DFT results

Compound & Symmetry & Method & Result \\
\hline
Rb2Se5 & P212121 & r²SCAN+rVV10 & electron density of states mass 1.8 m_e; effective density of conduction states at 300 K 6e+19 per cm³; distance to the next conduction band 0.16 eV; hole mass 3.6 m_e; hole density of states mass 4.5 m_e; effective density of valence states at 300 K 2.4e+20 per cm³ \\
Ca5Si2As6 & Pbam & DFT (r2SCAN) & electron density of states mass 0.30 m_e; effective density of conduction states at 300 K 4.1e+18 per cm³; distance to the next conduction band 0.18 eV; hole mass 0.46 m_e; hole density of states mass 1.9 m_e; effective density of valence states at 300 K 6.4e+19 per cm³ \\
GaFeF5 & C2/m & r²SCAN+U & electron density of states mass 0.51 m_e; effective density of conduction states at 300 K 9.3e+18 per cm³; distance to the next conduction band of its spin 0.66 eV; hole density of states mass 40 m_e; effective density of valence states at 300 K 6.3e+21 per cm³; distance to the next valence band of its spin 1.70 eV \\
cobalt phosphoselenide (CoPSe) & Pbca & DFT (r2SCAN) & electron density of states mass 1.6 m_e; effective density of conduction states at 300 K 5e+19 per cm³; distance to the next conduction band 0.10 eV; hole mass 0.64 m_e; hole density of states mass 1.6 m_e; effective density of valence states at 300 K 4.9e+19 per cm³ \\
NpLi2K2Se4 & C2/m & r²SCAN+rVV10 & electron density of states mass 11 m_e; effective density of conduction states at 300 K 9.1e+20 per cm³; distance to the next conduction band of its spin 0.01 eV; hole mass 1.9 m_e; hole density of states mass 2.0 m_e; effective density of valence states at 300 K 7.2e+19 per cm³ \\
K2InNpCl6 & C2/m & r²SCAN+rVV10 & electron density of states mass 15 m_e; effective density of conduction states at 300 K 1.5e+21 per cm³; distance to the next conduction band of its spin 0.05 eV; distance to the conduction bottom of the other spin 0.76 eV; hole mass 15 m_e; hole density of states mass 12 m_e \\
PaCoAgO4 & Imma & r²SCAN+U & electron density of states mass 1.0 m_e; effective density of conduction states at 300 K 2.5e+19 per cm³; distance to the next conduction band of its spin 0.00 eV; hole mass 5.3 m_e; hole density of states mass 9.5 m_e; effective density of valence states at 300 K 7.4e+20 per cm³ \\
Cs2LiCr3F12 & R-3m & r²SCAN+U & electron density of states mass 6.8 m_e; effective density of conduction states at 300 K 4.4e+20 per cm³; distance to the next conduction band of its spin 0.00 eV; distance to the conduction bottom of the other spin 0.98 eV; hole mass 16 m_e; hole density of states mass 19 m_e \\
CsNaTiS3 & C2/c & r²SCAN+rVV10 & electron density of states mass 1.8 m_e; effective density of conduction states at 300 K 6.1e+19 per cm³; distance to the next conduction band 0.63 eV; hole mass 1.1 m_e; hole density of states mass 2.0 m_e; effective density of valence states at 300 K 7.1e+19 per cm³ \\
C12H14O4S3 & P-1 & r²SCAN+rVV10 & electron density of states mass 6.0 m_e; effective density of conduction states at 300 K 3.7e+20 per cm³; distance to the next conduction band 0.23 eV; hole mass 9.5 m_e; hole density of states mass 9.4 m_e; effective density of valence states at 300 K 7.3e+20 per cm³ \\
1T-platinum disulfide & P-3m1 & r²SCAN+rVV10 & electron density of states mass 1.2 m_e; effective density of conduction states at 300 K 3.2e+19 per cm³; distance to the next conduction band 0.88 eV; hole mass 0.78 m_e; hole density of states mass 3.4 m_e; effective density of valence states at 300 K 1.5e+20 per cm³ \\
MnKS2 & C2/c & DFT (r2SCAN) & electron density of states mass 2.4 m_e; effective density of conduction states at 300 K 9.5e+19 per cm³; distance to the next conduction band of its spin 1.62 eV; hole mass 2.4 m_e; hole density of states mass 7.9 m_e; effective density of valence states at 300 K 5.5e+20 per cm³ \\
VCa2O4 & P21/c & r²SCAN+U & electron density of states mass 7.4 m_e; effective density of conduction states at 300 K 5.1e+20 per cm³; distance to the next conduction band of its spin 0.03 eV; hole mass 15 m_e; hole density of states mass 16 m_e; effective density of valence states at 300 K 1.6e+21 per cm³ \\
calcium ferrite (CaFe2O4) & - & r²SCAN+U & electron density of states mass 5.5 m_e; effective density of conduction states at 300 K 3.2e+20 per cm³; distance to the next conduction band of its spin 0.00 eV; distance to the conduction bottom of the other spin 0.12 eV; hole mass 1.8 m_e; hole density of states mass 3.0 m_e \\
UTl5Te5 & P-1 & r²SCAN+rVV10 & electron density of states mass 3.7 m_e; effective density of conduction states at 300 K 1.8e+20 per cm³; distance to the next conduction band of its spin 0.04 eV; hole mass 0.75 m_e; hole density of states mass 1.4 m_e; effective density of valence states at 300 K 4.4e+19 per cm³ \\
V3MoP6O24 & P1 & r²SCAN+U & electron density of states mass 6.1 m_e; effective density of conduction states at 300 K 3.8e+20 per cm³; distance to the next conduction band of its spin 0.01 eV; distance to the conduction bottom of the other spin 0.19 eV; hole mass 11 m_e; hole density of states mass 5.7 m_e \\
Rb2Na2CeO4 & C2/m & DFT (r2SCAN) & electron density of states mass 23 m_e; effective density of conduction states at 300 K 2.7e+21 per cm³; distance to the next conduction band 0.07 eV; hole mass 11 m_e; hole density of states mass 15 m_e; effective density of valence states at 300 K 1.5e+21 per cm³ \\
garnet-type Ga3Na3Te2O12 & - & DFT (r2SCAN) & electron density of states mass 0.37 m_e; effective density of conduction states at 300 K 5.7e+18 per cm³; distance to the next conduction band 1.63 eV; hole mass 5.9 m_e; hole density of states mass 8.0 m_e; effective density of valence states at 300 K 5.7e+20 per cm³ \\
La2Se3 & R-3c & r²SCAN+rVV10 & electron density of states mass 4.6 m_e; effective density of conduction states at 300 K 2.5e+20 per cm³; distance to the next conduction band 0.00 eV; hole mass 2.7 m_e; hole density of states mass 8.7 m_e; effective density of valence states at 300 K 6.4e+20 per cm³ \\
Ga2K2As2O7 & Imm2 & DFT (r2SCAN) & electron density of states mass 2.7 m_e; effective density of conduction states at 300 K 1.1e+20 per cm³; distance to the next conduction band 0.88 eV; hole mass 2.2 m_e; hole density of states mass 7.3 m_e; effective density of valence states at 300 K 4.9e+20 per cm³ \\
InCdLiSe3 & Cm & r²SCAN+rVV10 & electron density of states mass 0.18 m_e; effective density of conduction states at 300 K 1.9e+18 per cm³; distance to the next conduction band 2.15 eV; hole mass 0.79 m_e; hole density of states mass 1.5 m_e; effective density of valence states at 300 K 4.4e+19 per cm³ \\
AgLaBaTe3 & P21/m & r²SCAN+rVV10 & electron density of states mass 0.81 m_e; effective density of conduction states at 300 K 1.8e+19 per cm³; distance to the next conduction band 0.43 eV; hole mass 0.93 m_e; hole density of states mass 1.8 m_e; effective density of valence states at 300 K 6.1e+19 per cm³ \\
C14H14F3NO2 & P-1 & r²SCAN+rVV10 & electron density of states mass 6.2 m_e; effective density of conduction states at 300 K 3.9e+20 per cm³; distance to the next conduction band 0.01 eV; hole mass 2.3 m_e; hole density of states mass 2.9 m_e; effective density of valence states at 300 K 1.2e+20 per cm³ \\
HfCs2Cl8 & C2/m & r²SCAN+rVV10 & electron density of states mass 10 m_e; effective density of conduction states at 300 K 8.4e+20 per cm³; distance to the next conduction band 1.39 eV; hole mass 3.2 m_e; hole density of states mass 4.3 m_e; effective density of valence states at 300 K 2.2e+20 per cm³ \\
CsK2ScP2O8 & P-3m1 & DFT (r2SCAN) & electron density of states mass 1.7 m_e; effective density of conduction states at 300 K 5.4e+19 per cm³; distance to the next conduction band 0.20 eV; hole mass 3.9 m_e; hole density of states mass 8.7 m_e; effective density of valence states at 300 K 6.5e+20 per cm³ \\
barium chromate (BaCrO4) & Cmcm & DFT (r2SCAN) & electron density of states mass 1.6 m_e; effective density of conduction states at 300 K 5.2e+19 per cm³; distance to the next conduction band 0.29 eV; hole mass 5.4 m_e; hole density of states mass 8.9 m_e; effective density of valence states at 300 K 6.6e+20 per cm³ \\
SnLa2O2Se3 & Pnma & DFT (r2SCAN) & electron density of states mass 0.46 m_e; effective density of conduction states at 300 K 7.8e+18 per cm³; distance to the next conduction band 0.16 eV; hole mass 1.4 m_e; hole density of states mass 1.9 m_e; effective density of valence states at 300 K 6.3e+19 per cm³ \\
PuNa2S3 & C2/m & DFT (r2SCAN) & electron density of states mass 9.1 m_e; effective density of conduction states at 300 K 6.9e+20 per cm³; distance to the next conduction band of its spin 0.00 eV; distance to the conduction bottom of the other spin 1.33 eV; hole mass 1.4 m_e; hole density of states mass 1.4 m_e \\
ZnNaK2B5O10 & C2/c & DFT (r2SCAN) & electron density of states mass 0.57 m_e; effective density of conduction states at 300 K 1.1e+19 per cm³; distance to the next conduction band 0.20 eV; hole mass 11 m_e; hole density of states mass 12 m_e; effective density of valence states at 300 K 1e+21 per cm³ \\
TaNb3S6 & P6322 & DFT (r2SCAN) & electron density of states mass 1.6 m_e; effective density of conduction states at 300 K 5e+19 per cm³; distance to the next conduction band of its spin 0.31 eV; hole mass 1.0 m_e; hole density of states mass 1.2 m_e; effective density of valence states at 300 K 3.1e+19 per cm³ \\
Sr4SbTe2Br & I4/mmm & r²SCAN+rVV10 & electron density of states mass 0.75 m_e; effective density of conduction states at 300 K 1.6e+19 per cm³; distance to the next conduction band 0.00 eV; hole mass 0.60 m_e; hole density of states mass 0.95 m_e; effective density of valence states at 300 K 2.3e+19 per cm³ \\
BaVB2O6 & R-3 & r²SCAN+U & electron density of states mass 3.0 m_e; effective density of conduction states at 300 K 1.3e+20 per cm³; distance to the next conduction band of its spin 0.00 eV; distance to the conduction bottom of the other spin 0.88 eV; hole mass 3.6 m_e; hole density of states mass 6.8 m_e \\